Compound; Space group; System; Functional; Remark; Spin magnetic moment in the +1 charge state [μ_B]
monoclinic ZrO2; P21/c; Ga on Zr's site next to Si on Zr's site; HSE; "the host may rearrange around Ga_Zr–Si_Zr(+1); a level of Ga_Zr–Si_Zr may be missing"; 2